Calculated properties

Task: estimate the DFT (r2SCAN) result for Bi3SeS3 [P21/m, monoclinic].
Answer: unit cell volume (14 atoms) 403.2 Å³ and volume per atom 28.80 Å³

Task: estimate the DFT (r2SCAN) result for Ag3SbS4 [R3c].
Answer: volume of the unit cell (hexagonal axes) 1055 Å³, number of formula units Z 6 and volume per atom 21.98 Å³

Q: What does hybrid DFT (HSE06) give for Ga7N2P2As3 [Cm, monoclinic]?
A: The unit-cell volume is 512.9 Å³ and the number of formula units Z is 2.

Task: estimate the SevenNet-l3i5 (machine-learned potential) result for AlGa2Nb3N8 [Pm].
Answer: unit-cell volume (14 atoms) 198.0 Å³

Q: What does PET-OMAD-S (machine-learned potential) give for half-Heusler IrTiSb?
A: The unit cell volume (12 atoms) is 229.1 Å³ and the volume per atom is 19.09 Å³.

Q: What does DFT (r2SCAN) give for fluorite-type nickel disilicide?
A: The volume of the unit cell is 156.2 Å³, the number of formula units Z is 4 and the volume per atom is 13.02 Å³.

Q: What does DFT (r2SCAN) give for TaNb7N8 [Pmm2]?
A: The unit cell volume is 170.5 Å³ and the number of atoms in the cell is 16.

Q: What does PBE+D3(BJ) give for Ga4TeSe2S [R3m, rhombohedral]?
A: The unit cell volume (hexagonal axes) is 595.6 Å³, the number of formula units Z is 3 and the volume per atom is 24.82 Å³.